DFT results

We ran HSE on BaF4Zn (I41/a, #88) and found that its computed bandgap energy is 7.61 eV. When AlF4Na (Pnc2, #30) is calculated with r²SCAN, the computed bandgap energy is 7.80 eV. When Li2N2Zr (P-3m1, #164) (+0.8% biaxial strain in the (0001) plane) is calculated with HSE06@PBE, the computed bandgap energy is 3.05 eV. When t-O2Zr (-3.6% biaxial strain in the (001) plane) is calculated with GW (G0W0 from PBE), the computed bandgap energy is 5.92 eV. When unstrained O2Zr (tetragonal, P42/nmc) is measured, the band gap is 5.8 eV. When C2CaN2Ni (R-3m, #166) is calculated with r²SCAN, the computed bandgap energy is 0.00 eV. When CrN2Sc (R-3m, #166) is calculated with r²SCAN, the computed bandgap energy is 1.48 eV. When La3N6TiV (I4mm, #107) (no spin) is calculated with GGA-PBE, the computed bandgap energy is 0.00 eV. We ran HSE on ordered CsHg0.5Zn0.5Cl3 (Fm-3m, #225) and found that its computed bandgap energy is 1.63 eV.